DFT results

## Fe2AsBr (R-3m)
AM05 results
remark: another spin order may be lower
total spin moment: 4.01 μB/formula unit

## TiO(SO3) (I-4)
r2SCAN+U+rVV10 results
total spin moment: 0.00 μB/formula unit

## NiMnP (P-62m)
DFT (PBEsol) results
remark: other calculations of this phase find no net moment
total spin moment: 2.22 μB/formula unit

## CrHfTaO6 (P312)
DFT (PBE) results
total spin moment: 0.00 μB/formula unit

## BeGeAs2 (I-42d)
DFT (r2SCAN) results
total spin moment: 0.00 μB/formula unit

## Hf3CoCu2Al3 (P-62m)
DFT (r2SCAN) results
total spin moment: 0.00 μB/formula unit

## BaEuSn2O6 (Cmmm)
DFT (r2SCAN) results
remark: the magnetic order is undecided
total spin moment: 6.85 μB/formula unit

## MnCu4ZnInGa (P4/mmm)
DFT (LDA) results
remark: another spin order may be lower
total spin moment: 3.14 μB/formula unit